Q: What does r2SCAN give for SrWON2 in Pca21?
A: The Fröhlich coupling constant α for electrons is 1.64, the polaron binding energy for electrons is 105 meV and the effective longitudinal optical phonon frequency is 64 meV.

Task: estimate the r²SCAN+rVV10 and r²SCAN result for YBiTe3 in R3m.
Answer: Fröhlich coupling constant α for electrons 1.49, polaron binding energy for electrons 22 meV, electron polaron mass 1.5 m₀, hole Fröhlich parameter α_h 1.13, hole polaron stabilization energy 16 meV and m* (hole polaron) 0.80 m₀

Task: estimate the r2SCAN result for SrScSi4N7 in P63mc.
Answer: Fröhlich coupling constant α for electrons 1.99, polaron binding energy for electrons 148 meV, hole Fröhlich parameter α_h 3.02, hole polaron stabilization energy 227 meV and effective longitudinal optical phonon frequency 72 meV

Task: estimate the r²SCAN+rVV10 and r²SCAN result for C4H4O4N2 in P21/c.
Answer: Fröhlich coupling constant α for electrons 2.99, polaron binding energy for electrons 107 meV, electron polaron mass 4.7 m₀, hole Fröhlich parameter α_h 4.57, hole polaron stabilization energy 174 meV and effective longitudinal optical phonon frequency 34 meV